DFT results

formula, space group, method, result, measured
γ-Zn8Au5, -, DFT-r2SCAN, energy above hull 26 meV/atom; cohesive energy 2.40 eV/atom; states at Fermi level 0.12 per eV per atom; unenhanced Sommerfeld coefficient 3.8 mJ/(mol K²); density 12.44 g/cm³; formation energy with spin-orbit coupling -0.195 eV/atom, -
Co12Yb2P7, P-6, DFT-r2SCAN, energy above hull 0.0 meV/atom; cohesive energy 4.72 eV/atom; states at Fermi level 0.46 per eV per atom; unenhanced Sommerfeld coefficient 22.9 mJ/(mol K²); density 8.57 g/cm³; formation energy with spin-orbit coupling -0.701 eV/atom, -
Pt3CoZr2Si4, P-4m2, DFT-r2SCAN, energy above hull 26 meV/atom; cohesive energy 6.13 eV/atom; states at Fermi level 0.15 per eV per atom; unenhanced Sommerfeld coefficient 3.5 mJ/(mol K²); density 10.05 g/cm³; formation energy with spin-orbit coupling -0.946 eV/atom, -
V4PbSe8, C2/m, DFT-r2SCAN, energy above hull 24 meV/atom; cohesive energy 4.08 eV/atom; states at Fermi level 0.37 per eV per atom; unenhanced Sommerfeld coefficient 11.3 mJ/(mol K²); density 5.48 g/cm³; formation energy with spin-orbit coupling -0.849 eV/atom, -
IrRu2YC, P4/mmm, DFT-r2SCAN, energy above hull 92 meV/atom; cohesive energy 6.60 eV/atom; states at Fermi level 0.33 per eV per atom; unenhanced Sommerfeld coefficient 3.90 mJ/(mol K²); density 11.54 g/cm³; formation energy with spin-orbit coupling -0.292 eV/atom, -
Ni15Mn4Ge, P4/mmm, DFT-r2SCAN, energy above hull 3 meV/atom; cohesive energy 4.54 eV/atom; states at Fermi level 0.46 per eV per atom; unenhanced Sommerfeld coefficient 21.8 mJ/(mol K²); density 8.73 g/cm³, -
Ga4CuRh3La2, P-4m2, DFT-r2SCAN, energy above hull 53 meV/atom; cohesive energy 4.69 eV/atom; states at Fermi level 0.67 per eV per atom; unenhanced Sommerfeld coefficient 15.7 mJ/(mol K²); density 8.22 g/cm³, -
Ir2TaLi, Fm-3m, DFT-r2SCAN, energy above hull 0.0 meV/atom; cohesive energy 6.62 eV/atom; states at Fermi level 0.05 per eV per atom; unenhanced Sommerfeld coefficient 0.52 mJ/(mol K²); density 16.62 g/cm³; formation energy with spin-orbit coupling -0.674 eV/atom, -
Al4Ga2PdLa, P4/mmm, DFT-r2SCAN, energy above hull 0.0 meV/atom; cohesive energy 4.18 eV/atom; states at Fermi level 0.22 per eV per atom; unenhanced Sommerfeld coefficient 4.24 mJ/(mol K²); density 5.42 g/cm³, -
Pt3Sb2S2, I213, DFT-r2SCAN, energy above hull 158 meV/atom; cohesive energy 4.39 eV/atom; states at Fermi level 0.20 per eV per atom; unenhanced Sommerfeld coefficient 3.29 mJ/(mol K²); density 10.3 g/cm³; formation energy with spin-orbit coupling -0.352 eV/atom, -
plutonium disulfide (PuS2), P4/nmm, DFT-r2SCAN, energy above hull 66 meV/atom; cohesive energy 4.82 eV/atom; states at Fermi level 0.34 per eV per atom; unenhanced Sommerfeld coefficient 2.40 mJ/(mol K²); density 8.28 g/cm³; formation energy with spin-orbit coupling -1.750 eV/atom, PuS2 (phase not stated): density = 7.97 g/cm³ (pycnometry)
Ni2YGe2, P4/nmm, DFT-r2SCAN, energy above hull 6 meV/atom; cohesive energy 4.95 eV/atom; states at Fermi level 0.53 per eV per atom; unenhanced Sommerfeld coefficient 6.25 mJ/(mol K²); density 7.42 g/cm³, -
Bi8PdBa4, Pmm2, r2SCAN+rVV10, energy above hull 31 meV/atom; cohesive energy 3.36 eV/atom; states at Fermi level 0.39 per eV per atom; unenhanced Sommerfeld coefficient 11.8 mJ/(mol K²); density 8.55 g/cm³; formation energy with spin-orbit coupling -0.782 eV/atom, -
Ni4CoTi5, P4/mmm, DFT-r2SCAN, energy above hull 55 meV/atom; cohesive energy 5.02 eV/atom; states at Fermi level 0.87 per eV per atom; unenhanced Sommerfeld coefficient 20.6 mJ/(mol K²); density 6.59 g/cm³, -
SnRhRuTi, F-43m, DFT-r2SCAN, energy above hull 76 meV/atom; cohesive energy 5.56 eV/atom; states at Fermi level 0.47 per eV per atom; unenhanced Sommerfeld coefficient 4.44 mJ/(mol K²); density 9.90 g/cm³; formation energy with spin-orbit coupling -0.636 eV/atom, -
RhPt12Zn3, P4/mmm, DFT-r2SCAN, energy above hull 0.0 meV/atom; cohesive energy 5.16 eV/atom; states at Fermi level 0.83 per eV per atom; unenhanced Sommerfeld coefficient 31.2 mJ/(mol K²); density 18.49 g/cm³; formation energy with spin-orbit coupling -0.269 eV/atom, -
Ir3V2Mg, P4/mmm, DFT-r2SCAN, energy above hull 22 meV/atom; cohesive energy 5.95 eV/atom; states at Fermi level 0.56 per eV per atom; unenhanced Sommerfeld coefficient 7.92 mJ/(mol K²); density 13.7 g/cm³; formation energy with spin-orbit coupling -0.539 eV/atom, -
BaNiBiAs, P4/nmm, r2SCAN+rVV10, energy above hull 83 meV/atom; cohesive energy 3.88 eV/atom; states at Fermi level 0.81 per eV per atom; unenhanced Sommerfeld coefficient 7.60 mJ/(mol K²); density 7.48 g/cm³; formation energy with spin-orbit coupling -0.699 eV/atom, -
Y2Te, Pnma, r2SCAN+rVV10, energy above hull 1 meV/atom; cohesive energy 4.80 eV/atom; states at Fermi level 0.66 per eV per atom; unenhanced Sommerfeld coefficient 4.65 mJ/(mol K²); density 5.87 g/cm³; formation energy with spin-orbit coupling -1.065 eV/atom, -
SnAu4Ag2Ca, R-3m, DFT-r2SCAN, energy above hull 93 meV/atom; cohesive energy 3.36 eV/atom; states at Fermi level 0.24 per eV per atom; unenhanced Sommerfeld coefficient 4.56 mJ/(mol K²); density 12.28 g/cm³; formation energy with spin-orbit coupling -0.255 eV/atom, -
VIr2Zn, P4/mmm, DFT-r2SCAN, energy above hull 14 meV/atom; cohesive energy 5.57 eV/atom; states at Fermi level 0.54 per eV per atom; unenhanced Sommerfeld coefficient 5.08 mJ/(mol K²); density 15.17 g/cm³; formation energy with spin-orbit coupling -0.456 eV/atom, -
Zn3Pt12V, P4/mmm, DFT-r2SCAN, energy above hull 1 meV/atom; cohesive energy 5.26 eV/atom; states at Fermi level 0.82 per eV per atom; unenhanced Sommerfeld coefficient 30.9 mJ/(mol K²); density 18.23 g/cm³; formation energy with spin-orbit coupling -0.407 eV/atom, -
AuPd2La3, R-3c, DFT-r2SCAN, energy above hull 102 meV/atom; cohesive energy 4.66 eV/atom; states at Fermi level 0.88 per eV per atom; unenhanced Sommerfeld coefficient 12.48 mJ/(mol K²); density 8.08 g/cm³; formation energy with spin-orbit coupling -0.765 eV/atom, -
Ga8Mg3Sr3, Immm, DFT-r2SCAN, energy above hull 32 meV/atom; cohesive energy 2.80 eV/atom; states at Fermi level 0.27 per eV per atom; unenhanced Sommerfeld coefficient 9.0 mJ/(mol K²); density 4.80 g/cm³, -
copper(I) hexafluoroantimonate (CuSbF6), R-3, DFT-r2SCAN, energy above hull 58 meV/atom; cohesive energy 3.64 eV/atom; states at Fermi level 0.17 per eV per atom; unenhanced Sommerfeld coefficient 3.20 mJ/(mol K²); density 4.18 g/cm³; formation energy with spin-orbit coupling -2.174 eV/atom, -
Al5Fe2Hf, I4/mmm, DFT-r2SCAN, energy above hull 70 meV/atom; cohesive energy 4.52 eV/atom; states at Fermi level 0.48 per eV per atom; unenhanced Sommerfeld coefficient 9.12 mJ/(mol K²); density 5.99 g/cm³; formation energy with spin-orbit coupling -0.313 eV/atom, -
RhIn2Na2O6, C2/m, DFT-r2SCAN, energy above hull 65 meV/atom; cohesive energy 4.24 eV/atom; states at Fermi level 0.09 per eV per atom; unenhanced Sommerfeld coefficient 2.4 mJ/(mol K²); density 5.51 g/cm³, -
PdRhLa3, P-1, DFT-r2SCAN, energy above hull 49 meV/atom; cohesive energy 4.92 eV/atom; states at Fermi level 0.89 per eV per atom; unenhanced Sommerfeld coefficient 10.55 mJ/(mol K²); density 7.16 g/cm³, -
Sr2Rh3PtSb4, P-4m2, DFT-r2SCAN, energy above hull 32 meV/atom; cohesive energy 4.37 eV/atom; states at Fermi level 0.50 per eV per atom; unenhanced Sommerfeld coefficient 11.8 mJ/(mol K²); density 8.64 g/cm³; formation energy with spin-orbit coupling -0.780 eV/atom, -
Cu4RuZr5, P4/mmm, DFT-r2SCAN, energy above hull 46 meV/atom; cohesive energy 5.26 eV/atom; states at Fermi level 0.58 per eV per atom; unenhanced Sommerfeld coefficient 13.6 mJ/(mol K²); density 7.77 g/cm³, -
PdNiY3, C2/m, DFT-r2SCAN, energy above hull 73 meV/atom; cohesive energy 4.68 eV/atom; states at Fermi level 0.78 per eV per atom; unenhanced Sommerfeld coefficient 9.20 mJ/(mol K²); density 6.04 g/cm³, -
In2LaS4, Cmcm, DFT-r2SCAN, energy above hull 83 meV/atom; cohesive energy 4.24 eV/atom; states at Fermi level 0.24 per eV per atom; unenhanced Sommerfeld coefficient 3.99 mJ/(mol K²); density 5.06 g/cm³, -